{"compound": "As₂CoLaNi", "system": "(100) thin film, about 8 Å thick, with Nd for the outermost La", "method": "DFT-PBEsol", "largest local magnetic moment (spin contribution) [μ_B]": 3.324}
{"compound": "cubic C₄H₁₂Br₄FeP", "space_group": "No. 216", "method": "rVV10", "largest local magnetic moment (spin contribution) [μ_B]": 3.673}
{"compound": "tetragonal Br₄Cl₂MnTl₂", "space_group": "No. 139", "system": "(1 0 1) facet, 17.1 Å film", "method": "DFT-r2SCAN", "largest local magnetic moment (spin contribution) [μ_B]": 3.094}
{"compound": "cubic CaCr₄MnSe₈", "space_group": "No. 216", "system": "+1% uniaxial strain along [111]", "method": "DFT (LDA)", "largest local magnetic moment (spin contribution) [μ_B]": 4.654}
{"compound": "tetragonal BrCl₅CrCs₂K", "space_group": "No. 107", "method": "BLYP", "largest local magnetic moment (spin contribution) [μ_B]": 2.858}
{"compound": "trigonal MoSSe₃V", "space_group": "No. 156", "system": "on the lattice of NbMoSSe3", "method": "HSE06+D3(BJ)", "largest local magnetic moment (spin contribution) [μ_B]": 1.188}
{"compound": "cubic F₆Ga₂MoNa", "space_group": "No. 225", "method": "DFT-PBEsol", "largest local magnetic moment (spin contribution) [μ_B]": 1.851}
{"compound": "tetragonal BaMnO₄Pb", "space_group": "No. 107", "method": "HISS", "remark": "doubtful: the result may have an error that comes from the set-up or the analysis", "largest local magnetic moment (spin contribution) [μ_B]": 2.729}
{"compound": "MnZnF4", "space_group": "Pnc2", "method": "PBEsol+U", "remark": "not the ground state", "largest local magnetic moment (spin contribution) [μ_B]": 4.692}
{"compound": "triclinic C₆H₆Cl₆FeO₉Ru₂", "space_group": "No. 2", "method": "DFT-HSE06", "largest local magnetic moment (spin contribution) [μ_B]": 3.556}
{"compound": "monoclinic CaNiO₃Pt₃S₅", "space_group": "No. 8", "method": "DFT-HSE06", "remark": "not the ground state", "largest local magnetic moment (spin contribution) [μ_B]": 1.571}
{"compound": "tetragonal Mo₂NdO₈Tl", "space_group": "No. 126", "method": "MS-PBEl", "largest local magnetic moment (spin contribution) [μ_B]": 2.658}
{"compound": "tetragonal NPuTe", "space_group": "No. 129", "method": "HSE06+D3(BJ)", "largest local magnetic moment (spin contribution) [μ_B]": 3.842}
{"compound": "monoclinic Ni₂O₇PV", "space_group": "No. 8", "method": "DFT-PBEsol", "largest local magnetic moment (spin contribution) [μ_B]": 1.543}
{"compound": "rutile VO2", "space_group": "P42/mnm", "system": "at 10 GPa", "method": "HSE12s", "largest local magnetic moment (spin contribution) [μ_B]": 0.875}